We ran r²SCAN on Ba₂SbO₄ (No. 139) and found that its unscreened Drude plasma frequency ħω_p is 2.99 eV, its minimum Drude plasma frequency over polarization directions is 0.20 eV, its lowest plasmon energy ħω_pl is 1.79 eV, its interband absorption onset energy is 4.32 eV, its above-plasmon transparency window width is 2.53 eV and its percentage of solar radiation absorbed by an opaque slab is 64 %.
When interstitial oxygen (Oᵢ) in Ga₄SiO₈ (No. 12) is calculated with HSE, the (+1/0) level relative to the valence band maximum is 1.89 eV, the (+1/0) level's depth below the conduction band minimum is 2.70 eV, the (0/-2) level relative to the valence band maximum is 2.21 eV and the (0/-2) level's depth below the conduction band minimum is 2.38 eV.